Simulation summary

HSE06 with spin–orbit coupling run on In0.3125Ga0.6875As0.4375Sb0.5625/GaSb on InAs(001) finished: electron barrier from the first layer into the second layer = 0.470 eV, hole barrier from the first layer into the second layer = -0.162 eV, calculated bandgap of the first layer = 0.302 eV, calculated bandgap of the second layer = 0.610 eV
HSE06 with spin–orbit coupling run on In0.5Al0.5P/Al0.6875Ga0.3125As heterostructure, pseudomorphic on GaAs(001) finished: electron barrier from the first layer into the second layer = 0.148 eV, hole barrier from the first layer into the second layer = -0.393 eV, calculated bandgap of the first layer = 2.199 eV, calculated bandgap of the second layer = 1.954 eV
a dielectric-dependent hybrid with spin–orbit coupling run on β-In0.25Ga1.75O3/β-Al0.25Ga1.75O3 heterostructure, pseudomorphic on β-Al0.75In0.25GaO3(−201) finished: electron barrier from the first layer into the second layer = 0.201 eV, calculated bandgap of the first layer = 4.87 eV, calculated bandgap of the second layer = 5.23 eV
HSE06 with spin–orbit coupling run on Ge0.9375Sn0.0625/Si0.125Ge0.75Sn0.125 heterostructure, pseudomorphic on Si0.25Ge0.75(001) finished: electron barrier from the first layer into the second layer = 0.0289 eV, hole barrier from the first layer into the second layer = -0.00925 eV, calculated bandgap of the first layer = 0.521 eV, calculated bandgap of the second layer = 0.540 eV
HSE06 with spin–orbit coupling run on In0.5625Al0.4375As/In0.25Ga0.75As0.25Sb0.75 heterostructure, pseudomorphic on InP(001) finished: electron barrier from the first layer into the second layer = 0.0708 eV, hole barrier from the first layer into the second layer = -0.961 eV, calculated bandgap of the first layer = 1.29 eV, calculated bandgap of the second layer = 0.403 eV
HSE06 with spin–orbit coupling run on In0.25Ga0.75As0.25Sb0.75/GaAs0.0625Sb0.9375 heterostructure, pseudomorphic on GaSb(001) finished: electron barrier from the first layer into the second layer = 0.235 eV, hole barrier from the first layer into the second layer = -0.0577 eV, calculated bandgap of the first layer = 0.323 eV, calculated bandgap of the second layer = 0.500 eV
HSE06 with spin–orbit coupling run on In0.5Al0.5As/In0.8125Ga0.1875P heterostructure, pseudomorphic on InP(001) finished: electron barrier from the first layer into the second layer = -0.161 eV, hole barrier from the first layer into the second layer = 0.100 eV, calculated bandgap of the first layer = 1.429 eV, calculated bandgap of the second layer = 1.368 eV
HSE06 with spin–orbit coupling run on AlAs0.625Sb0.375/In0.875Ga0.125As heterostructure, pseudomorphic on InP(001) finished: electron barrier from the first layer into the second layer = -0.969 eV, hole barrier from the first layer into the second layer = -0.184 eV, calculated bandgap of the first layer = 1.523 eV, calculated bandgap of the second layer = 0.369 eV
HSE06 with spin–orbit coupling run on GaSb/In0.75Ga0.25As heterostructure, pseudomorphic on GaSb(001) finished: electron barrier from the first layer into the second layer = -0.875 eV, hole barrier from the first layer into the second layer = 0.479 eV, calculated bandgap of the first layer = 0.589 eV, calculated bandgap of the second layer = 0.194 eV
HSE06 with spin–orbit coupling run on Si/Si0.5625Ge0.4375 on Si(001) finished: electron barrier from the first layer into the second layer = 0.149 eV, hole barrier from the first layer into the second layer = -0.456 eV, calculated bandgap of the first layer = 1.123 eV, calculated bandgap of the second layer = 0.816 eV
HSE06 with spin–orbit coupling run on Al0.8125Ga0.1875As/Al0.1875Ga0.8125As heterostructure, pseudomorphic on GaAs(001) finished: electron barrier from the first layer into the second layer = -0.0664 eV, hole barrier from the first layer into the second layer = -0.367 eV, calculated bandgap of the first layer = 1.97 eV, calculated bandgap of the second layer = 1.53 eV
HSE06 with spin–orbit coupling run on ZnO/Mg0.375Zn0.625O on Mg0.375Zn0.625O(0001) finished: electron barrier from the first layer into the second layer = 0.503 eV, calculated bandgap of the first layer = 2.47 eV, calculated bandgap of the second layer = 3.34 eV
HSE06 with spin–orbit coupling run on In0.75Ga0.25As0.625P0.375/In0.9375Ga0.0625As0.25P0.75 heterostructure, pseudomorphic on InP(001) finished: electron barrier from the first layer into the second layer = 0.135 eV, hole barrier from the first layer into the second layer = 0.158 eV, calculated bandgap of the first layer = 0.820 eV, calculated bandgap of the second layer = 1.113 eV
HSE06 with spin–orbit coupling run on AlAs0.25P0.75/GaAs on GaAs(001) finished: electron barrier from the first layer into the second layer = 0.246 eV, hole barrier from the first layer into the second layer = -0.811 eV, calculated bandgap of the first layer = 1.870 eV, calculated bandgap of the second layer = 1.304 eV
HSE06 with spin–orbit coupling run on AlP0.9375Sb0.0625/GaAs0.125P0.875 heterostructure, pseudomorphic on GaAs0.125P0.875(001) finished: electron barrier from the first layer into the second layer = 0.631 eV, hole barrier from the first layer into the second layer = -0.283 eV, calculated bandgap of the first layer = 1.801 eV, calculated bandgap of the second layer = 2.149 eV
HSE06 with spin–orbit coupling run on Si0.3125Ge0.6875/Si0.375Ge0.625 heterostructure, pseudomorphic on Si(001) finished: electron barrier from the first layer into the second layer = -0.0213 eV, hole barrier from the first layer into the second layer = 0.0634 eV, calculated bandgap of the first layer = 0.651 eV, calculated bandgap of the second layer = 0.693 eV
HSE06 with spin–orbit coupling run on Si0.625Ge0.375/Si0.8125Ge0.1875 heterostructure, pseudomorphic on Ge(001) finished: electron barrier from the first layer into the second layer = -0.171 eV, hole barrier from the first layer into the second layer = 0.082 eV, calculated bandgap of the first layer = 0.602 eV, calculated bandgap of the second layer = 0.513 eV
HSE06 with spin–orbit coupling run on MgSe/In0.6875Ga0.3125P heterostructure, pseudomorphic on InP(110) (remark: this method failed a lab check: barrier for electrons) finished: electron barrier from the first layer into the second layer = -0.822 eV
a dielectric-dependent hybrid with spin–orbit coupling run on β-In0.25Ga1.75O3/β-Al1.25In0.25Ga0.5O3 heterostructure, pseudomorphic on β-Ga2O3(−201) finished: electron barrier from the first layer into the second layer = 0.794 eV, calculated bandgap of the first layer = 4.871 eV, calculated bandgap of the second layer = 5.958 eV
HSE06 with spin–orbit coupling run on InSb/In0.625Al0.0625Ga0.3125Sb on InSb(001) (remark: a layer has next to no gap) finished: electron barrier from the first layer into the second layer = -0.048 eV, hole barrier from the first layer into the second layer = -0.066 eV, calculated bandgap of the first layer = 0.077 eV, calculated bandgap of the second layer = -0.037 eV
a dielectric-dependent hybrid with spin–orbit coupling run on β-Al1.5In0.5O3/β-AlIn0.25Ga0.75O3 heterostructure, pseudomorphic on β-AlIn0.25Ga0.75O3(−201) finished: electron barrier from the first layer into the second layer = -0.369 eV, calculated bandgap of the first layer = 6.115 eV, calculated bandgap of the second layer = 5.769 eV
a dielectric-dependent hybrid with spin–orbit coupling run on AgNbO3/Ba0.5Ca0.5TiO3 on SrTiO3(001) (remark: this method failed a lab check: barrier for electrons) finished: electron barrier from the first layer into the second layer = 0.561 eV
HSE06 with spin–orbit coupling run on InAs0.3125P0.6875/InP heterostructure, pseudomorphic on In0.5625Ga0.4375As(001) finished: electron barrier from the first layer into the second layer = 0.147 eV, hole barrier from the first layer into the second layer = 0.201 eV, calculated bandgap of the first layer = 1.02 eV, calculated bandgap of the second layer = 1.37 eV
HSE06 with spin–orbit coupling run on ZnSe0.25Te0.75/MgS0.5Se0.25Te0.25 heterostructure, pseudomorphic on ZnSe0.25Te0.75(001) finished: electron barrier from the first layer into the second layer = 0.115 eV, hole barrier from the first layer into the second layer = 1.09 eV, calculated bandgap of the first layer = 1.87 eV, calculated bandgap of the second layer = 3.07 eV